Calculated properties

crystal & symmetry & method & remark & E$_{mix}$ (ref. MgHgSe$_2$ and CdHgSe$_2$, both C2/c) [meV/atom] \\
\hline
MgCdHg$_2$Se$_4$ & No. 2 & r²SCAN & doubtful: it includes the strain energy of another functional's geometry & 1.525 \\